{"formula": "Sc3InAl", "sg": "Cmcm", "xc": "r2SCAN meta-GGA", "density of states at the Fermi energy [per eV per atom]": 0.68}
{"formula": "BaO", "sg": "P63/mmc", "case": "holes", "xc": "HSE06+SOC", "S (600 K, doping 1e+18 cm⁻³) [μV K⁻¹]": 754, "S (600 K, doping 1e+19 cm⁻³) [μV K⁻¹]": 555, "S (600 K, doping 1e+20 cm⁻³) [μV K⁻¹]": 359, "S (600 K, doping 1e+21 cm⁻³) [μV K⁻¹]": 175}
{"formula": "Y4CoPt3", "sg": "Pmm2", "xc": "r²SCAN+SOC", "Co orbital magnetic moment (spin quantization axis along b) [μ_B]": 0.060, "orbital magnetic moment of cobalt with spins along c [μ_B]": 0.082}
{"formula": "W3Si4", "sg": "I4/mmm", "xc": "r2SCAN meta-GGA", "ρ(300 K) [μΩ·cm]": 20.0}
{"formula": "Li6FeBr6Cl2", "sg": "I4/mmm", "xc": "r²SCAN+U", "average QTAIM charge of Li [e]": 0.91, "average QTAIM charge of Fe [e]": 1.24, "average QTAIM charge of Br [e]": -0.81, "average QTAIM charge of Cl [e]": -0.93}
{"formula": "NiPt4", "sg": "I4/m", "case": "(121) surface", "xc": "r2SCAN meta-GGA", "*H2O adsorption energy ΔE from r2SCAN [eV]": -0.69}
{"formula": "PtTeSe4", "sg": "C2/m", "case": "H interstitial (H_i), in the growth that favours it most", "xc": "r²SCAN+rVV10 with HSE06 band edges", "remark": "further charges may be stable", "charge-state +1 formation energy (EF at the VB maximum) [eV]": 1.14, "charge-state -1 formation energy (EF at the VB maximum) [eV]": 1.21}
{"formula": "suredaite (PbSnS3)", "xc": "r²SCAN+SOC", "spin-orbit-induced spin splitting in the valence band [meV]": 0.00, "valence-band linear Rashba/Dresselhaus spin-splitting coefficient [eV Å]": 0.00, "spin splitting of the conduction band [meV]": 0.00, "conduction-band spin-splitting coefficient α [eV Å]": 0.00}
{"formula": "Ba2SrLaSe4", "sg": "P2/m", "xc": "r²SCAN+rVV10", "mean atoms-in-molecules (AIM) basin volume for Ba [Å³]": 28.2, "mean atoms-in-molecules (AIM) basin volume for Sr [Å³]": 19.6, "mean atoms-in-molecules (AIM) basin volume for La [Å³]": 23.7, "mean atoms-in-molecules (AIM) basin volume for Se [Å³]": 39.3}
{"formula": "NaSnSbBr6", "sg": "P42nm", "case": "121Sb Mössbauer spectrum", "xc": "r²SCAN+rVV10", "isomeric shift of Sb referred to InSb [mm/s]": -9.65, "quadrupole coupling eQV_zz at the Sb site [mm/s]": -0.63, "Vzz at the Sb nucleus [×10²¹ V/m²]": 1.44, "electric field gradient asymmetry η at the antimony nucleus": 0.69}
{"formula": "La3Ni3Zn", "sg": "Cmcm", "xc": "DFT (PBEsol)", "cell volume per atom [Å^3/atom]": 20.2}
{"formula": "half-Heusler LiGaSn (331)", "xc": "r²SCAN+rVV10", "E_surf [J/m^2]": 0.95}
{"formula": "Ca6SO2F6", "sg": "P-31m", "xc": "r²SCAN+D3(BJ)-ATM", "computed lowest direct bandgap [eV]": 5.025}
{"formula": "Sc2Fe3Si", "sg": "R-3m", "xc": "r2SCAN meta-GGA", "total magnetic moment per atom [Bohr magnetons per atom]": 0.00}
{"formula": "BaCoP2O7", "sg": "P-1", "xc": "r²SCAN+U and HSE06", "static dielectric constant": 8.4}
{"formula": "BaSr2BiN", "sg": "P4/mmm", "xc": "r²SCAN+rVV10", "Vzz at the N nucleus [×10²¹ V/m²]": -1.82, "electric field gradient asymmetry η at the nitrogen nucleus": 0.00, "magnitude of CQ(N) [MHz]": 0.898, "highest N NQR frequency [MHz]": 0.673}